When Cs2ThBr4Cl2 (space group C2/m) is calculated with r2SCAN+rVV10, the band centre from the valence band top (filled shells, Br 4p) is -1.02 eV, the electrons per atom (filled shells, Cl 3p) is 5.5 and the band centre from the valence band top (filled shells, Cl 3p) is -1.58 eV.
When RbCmTe4 (space group P4/nbm) is calculated with r2SCAN+rVV10, the band centre from the valence band top (filled shells, Te 5s) is -11.25 eV, the electrons per atom (filled shells, Te 5p) is 4.4 and the band centre from the valence band top (filled shells, Te 5p) is -2.79 eV.